DFT-r2SCAN gives intermetallic Mg2Sn (Pnma, no. 62) a colour CIELAB (L*) of 83, a colour CIELAB (a*) of -2, a colour CIELAB (b*) of -6 and a colour CIELAB (C*) of 6.
r2SCAN+rVV10 with HSE06 band edges predicts that a cubic CdTe(110)/cubic BaSe(100) junction, coincidence cell 2 has a valence offset (film less substrate) of 0.268 eV and a conduction offset (film less substrate) of -1.11 eV.
DFT-r2SCAN predicts that Ca2Hf7O16 (calcium hafnium oxide) (R-3, no. 148) has an electrons per atom (filled shells, Hf 5d) of 1.7, a band centre from the valence band top (filled shells, Hf 5d) of -3.32 eV, an electrons per atom (filled shells, O 2p) of 5.0 and a band centre from the valence band top (filled shells, O 2p) of -2.24 eV.
rVV10+SOC gives intermetallic CoNiZn2(110) (Fm-3m, no. 225) (4.0 Å film) (remark: doubtful: it includes the strain energy of another functional's geometry) a surface energy of 1.52 J/m2.